crystal	symmetry	functional	remark	result
monoclinic Sr₂NdBiO₆	P2₁/c	r²SCAN	-	unit cell volume 312.0 Å³; number of formula units Z 2
trigonal Sr₃As₂	P3̄m1	PET-OMat-S (machine-learned potential)	doubtful: it relaxed to a cell whose proportions differ from the given one's by over 8%	conventional cell volume 171.4 Å³; number of atoms in the cell 5; volume per atom 34.28 Å³
In2AlN3	Cc	r2SCANh	-	unit cell volume (Z = 4) 324.2 Å³
monoclinic Sr₂Cu₂In₂Se₅S	Cm	r²SCAN	-	cell volume 562.9 Å³; number of formula units Z 2
orthorhombic BaTa₂Si₄O₁₄	Cmm2	r²SCAN	-	unit cell volume (84 atoms) 1231 Å³; volume per atom 14.66 Å³
orthorhombic FeOCl	Pmmn	rVV10	not the ground state	conventional cell volume (6 atoms) 96.39 Å³
Co2PdFe9	P4/mmm	EAM (force field)	-	volume of the unit cell (Z = 1) 141.5 Å³
tetragonal Pd₂AgZn₉	P4/mmm	r²SCAN	-	cell volume V (12 atoms) 169.9 Å³
hexagonal B₂NAs	P6̄m2	LDA	-	unit cell volume (Z = 1) 51.24 Å³
trigonal In₃BN₄	P3m1	r²SCAN	-	unit cell volume (Z = 1) 106.3 Å³
monoclinic ScInN₂	Cm	SevenNet-0 (machine-learned potential)	-	unit cell volume 294.2 Å³; number of formula units Z 6
LaPtSi2	Cmcm	r²SCAN	-	cell volume 315.0 Å³; number of atoms in the cell 16
trigonal TiIn₃Al₄N₈	P3m1	GGA-PBEsol	-	conventional cell volume 201.0 Å³; number of atoms in the cell 16; volume per atom 12.57 Å³
triclinic C₁₄H₁₈F₆N₂O₂	P1̄	r2SCAN+rVV10	-	conventional cell volume 357.0 Å³; number of formula units Z 1; volume per atom 8.500 Å³
cubic CsKMnF₆	F4̄3m	GGA-PBEsol	-	unit-cell volume 634.6 Å³; number of atoms in the cell 36
BaSn5	P6/mmm	r²SCAN	-	conventional cell volume 182.4 Å³; number of atoms in the cell 6; volume per atom 30.40 Å³